{"formula": "tetragonal TlAgSe", "sg": "P4/nmm", "xc": "DFT (r2SCAN)", "cell volume V [Å³]": 155.2, "number of formula units Z": 2}
{"formula": "Ba2AlTaO6", "sg": "Fm-3m", "xc": "MACE-MPA-0 (machine-learned potential)", "cell volume V (40 atoms) [Å³]": 521.3}
{"formula": "MgZnTe2", "sg": "Cm", "xc": "DFT-PBEsol", "cell volume V [Å³]": 488.3, "number of formula units Z": 4}
{"formula": "In2Au4PBi", "sg": "I4/mmm", "xc": "HISS", "remark": "doubtful: it relaxed to a cell whose proportions differ from the given one's by over 8%", "cell volume V [Å³]": 352.5, "number of atoms in the cell": 16}
{"formula": "rock-salt SrS", "sg": "Fm-3m", "xc": "DFT-PBEsol", "cell volume V [Å³]": 213.5, "number of formula units Z": 4}
{"formula": "Rb3TlF6", "sg": "I4/mmm", "xc": "DFT (r2SCAN)", "cell volume V (Z = 2) [Å³]": 453.0}
{"formula": "monoclinic LaSc4AlN6", "sg": "C2/m", "xc": "DFT-PBEsol", "cell volume V [Å³]": 287.8, "number of formula units Z": 2}
{"formula": "monoclinic CrP", "sg": "C2/c", "xc": "DFT-PBEsol", "cell volume V (Z = 4) [Å³]": 91.79, "volume per atom [Å³]": 11.47}